DFT results

[hybrid DFT (HSE06)] CaIrO3-type Al2O3 [Cmcm]: theoretical energy gap = 6.49 eV [experiment: Al2O3 (phase not stated): band gap 8.8 eV]
[DFT (r2SCAN)] ilmenite-type ZnGeO3: mean CLTE (100 K) = 4.0 ×10⁻⁶ K⁻¹, mean CLTE (200 K) = 6.9 ×10⁻⁶ K⁻¹, mean CLTE (300 K) = 8.5 ×10⁻⁶ K⁻¹, mean CLTE (400 K) = 9.3 ×10⁻⁶ K⁻¹, mean CLTE (500 K) = 9.8 ×10⁻⁶ K⁻¹, mean CLTE (700 K) = 10.3 ×10⁻⁶ K⁻¹
[DFT (r2SCAN)] BaNi2Zn3 [Cmcm]: Ni NQCC (absolute value) = 14.5 MHz, highest pure quadrupole resonance frequency of nickel = 7.28 MHz
[r²SCAN with spin–orbit coupling] CaCN2 [R-3m], holes: thermopower at 600 K for a doping level of 1e+18 cm⁻³ = 674 μV/K, thermopower at 600 K for a doping level of 1e+19 cm⁻³ = 476 μV/K, thermopower at 600 K for a doping level of 1e+20 cm⁻³ = 282 μV/K, thermopower at 600 K for a doping level of 1e+21 cm⁻³ = 116 μV/K
[r²SCAN+U ΔSCF, scaled to measurement] K3GdBr3Cl3 [R3]: estimated position of the lowest-energy 4f–5d absorption of trivalent cerium = 3.61 eV
[HSE06 with spin–orbit coupling] TeS [P1], n-type conduction: thermopower at 600 K for a doping level of 1e+18 cm⁻³ = -543 μV/K, thermopower at 600 K for a doping level of 1e+19 cm⁻³ = -347 μV/K, thermopower at 600 K for a doping level of 1e+20 cm⁻³ = -173 μV/K, thermopower at 600 K for a doping level of 1e+21 cm⁻³ = -94 μV/K
[DFT (r2SCAN)] Ba2Au4Zn3In [P-4m2]: bare Drude plasma energy = 4.16 eV, lowest principal unscreened plasma frequency = 3.24 eV, position of the lowest plasmon resonance = 7.89 eV, −Re(ε)/Im(ε) at a wavelength of 633 nm = 0.53, αs (opaque sample) = 32 %, luminous transmittance of a 10 nm thick film = 27 %
[DFT (r2SCAN)] CsAlC2O6 [R-3]: formation energy per atom = -2.10 eV atom⁻¹
[r²SCAN with spin–orbit coupling] Na3Rh(NO2)6 [R-3m], electrons (remark: The electrons are so heavy that they may hop rather than move in bands, which the calculation assumes): thermopower at 300 K for a doping level of 1e+18 cm⁻³ = -793 μV/K, thermopower at 300 K for a doping level of 1e+19 cm⁻³ = -595 μV/K, thermopower at 300 K for a doping level of 1e+20 cm⁻³ = -396 μV/K, thermopower at 300 K for a doping level of 1e+21 cm⁻³ = -193 μV/K
[r²SCAN+rVV10] Fm-3m LiF(100) on R-3m CaCN2(11-20), fit 2: work of separation = 0.574 J m⁻², smallest cross-interface atomic separation = 2.40 angstrom, interfacial dipole = -0.504 eV
[DFT (r2SCAN)] ZrMnGe [P4/nmm]: zirconium 4d occupation number per atom = 3.1, occupied Zr 4d band centre relative to EF = -2.12 eV, manganese 3d occupation number per atom = 5.6, occupied Mn 3d band centre relative to EF = -2.91 eV, germanium 4s occupation number per atom = 1.4, occupied Ge 4s band centre relative to EF = -9.42 eV
[DFT (r2SCAN)] Ir5InGa4 [P4/mmm]: modulus of rigidity (G) = 78.7 GPa, elastic modulus (E) = 212 GPa, negative ratio of transverse to axial strain = 0.35, density ρ = 15.6 g/cm^3, B = 230 GPa, Ranganathan–Ostoja-Starzewski anisotropy index = 0.20